InGa5PAs5 in No. 1 was studied in DFT (PBEsol), where its volume of the unit cell (Z = 1) equals 276.8 Å³.

Within rVV10, Ge2In2O5 in No. 164 is found to have a volume of the unit cell of 125.6 Å³, a number of atoms in the cell of 9 and a volume per atom of 13.95 Å³.

HfZrTi2Si4 in No. 6 was studied in DFT (PBE), where its volume of the unit cell (8 atoms) equals 130.1 Å³ and its volume per atom equals 16.27 Å³.

Na2W2O7 in Cmce was studied in r2SCAN+rVV10, where its volume of the unit cell equals 1236 Å³ and its number of atoms in the cell equals 88.

Within DFT (r2SCAN), ScLuO3 in No. 167 is found to have a volume of the unit cell (hexagonal axes, Z = 6) of 402.6 Å³.

Within DFT (r2SCAN), V5Fe4B2 in No. 65 is found to have a volume of the unit cell (22 atoms) of 248.4 Å³.

Within MACE-MPA-0 (machine-learned potential), Ag3BiO4 in No. 215 is found to have a volume of the unit cell of 143.3 Å³ and a number of formula units Z of 1.

Sr2AlNbO6 in Fm-3m was studied in DFT (PBEsol), where its volume of the unit cell equals 468.4 Å³ and its number of formula units Z equals 4.

Within DFT (r2SCAN), TiLiB in Cmcm is found to have a volume of the unit cell of 160.5 Å³ and a number of formula units Z of 4.

Within DFT (PBEsol), Sc8Se7S5 in No. 5 is found to have a volume of the unit cell (40 atoms) of 881.1 Å³ and a volume per atom of 22.03 Å³.

Mg2HgZn3S6 in No. 156 was studied in DFT (PBEsol), where its volume of the unit cell (12 atoms) equals 255.6 Å³ and its volume per atom equals 21.30 Å³.

TiPd austenite was studied in DFT (r2SCAN), where its volume of the unit cell (Z = 1) equals 31.52 Å³ and its volume per atom equals 15.76 Å³.

KSr2Bi in No. 63 was studied in r2SCAN+rVV10, where its volume of the unit cell (16 atoms) equals 743.8 Å³.

MgFe3O2F6 in No. 14 was studied in PBE+U, where its volume of the unit cell equals 283.7 Å³, its number of atoms in the cell equals 24 and its volume per atom equals 11.82 Å³.

Within DFT (PBEsol), ZrNi2Ge3 in I4/mmm is found to have a volume of the unit cell of 361.9 Å³ and a number of atoms in the cell of 24.

Gd2BeO4 in No. 62 was studied in hybrid DFT (HSE06), where its volume of the unit cell (28 atoms) equals 380.0 Å³.

TaIr3Al2 in P-3m1 was studied in DFT (r2SCAN), where its volume of the unit cell (Z = 1) equals 88.50 Å³.

Within DFT (PBEsol), MoCoNi in No. 156 is found to have a volume of the unit cell of 36.44 Å³ and a number of atoms in the cell of 3.

LiSmS2 in R-3m was studied in DFT (r2SCAN), where its volume of the unit cell (hexagonal axes, 12 atoms) equals 258.0 Å³.

Pt3PdFe4 in No. 99 was studied in DFT (PBEsol), where its volume of the unit cell (8 atoms) equals 106.8 Å³.

Pd3Ir3GeSi2 in No. 174 was studied in MACE-MPA-0 (machine-learned potential), where its volume of the unit cell (Z = 1) equals 130.5 Å³.

Within CHGNet 0.3.0 (machine-learned potential), CdSnF6 in R-3 is found to have a volume of the unit cell (hexagonal axes, 24 atoms) of 385.0 Å³ and a volume per atom of 16.04 Å³.

Within DFT (r2SCAN), Al2Si2O7 in No. 2 is found to have a volume of the unit cell (22 atoms) of 180.8 Å³.

Within r2SCAN+rVV10, GaNbMoO7 in No. 2 is found to have a volume of the unit cell (Z = 4) of 456.0 Å³.

Within hybrid DFT (HSE06), SrAl4O7 in C2/c is found to have a volume of the unit cell (48 atoms) of 628.8 Å³ and a volume per atom of 13.10 Å³.

Be2CON2 in No. 185 was studied in r2SCAN+rVV10, where its volume of the unit cell equals 528.5 Å³ and its number of formula units Z equals 12.

Sr3Al2O6 (tristrontium aluminate) in No. 82 was studied in hybrid DFT (HSE06), where its volume of the unit cell (44 atoms) equals 711.0 Å³.

Within r2SCAN+rVV10, Cu2SiTe3 in No. 43 is found to have a volume of the unit cell (Z = 16) of 2458 Å³.

Mg2Y3Al in No. 164 was studied in mBEEF, where its volume of the unit cell equals 155.2 Å³ and its number of formula units Z equals 1.

Pd5InBi in No. 123 was studied in DFT (r2SCAN), where its volume of the unit cell (Z = 1) equals 125.4 Å³.

BaIn2AgZn in No. 107 was studied in optB88-vdW, where its volume of the unit cell equals 271.9 Å³ and its number of formula units Z equals 2.

Within DFT (LDA), CoCu2In in No. 123 is found to have a volume of the unit cell of 50.49 Å³ and a number of formula units Z of 1.